Computed values

MoCuZn (P4mm), on the lattice of MoIrZn; HSE06; computed bandgap energy 0.00 eV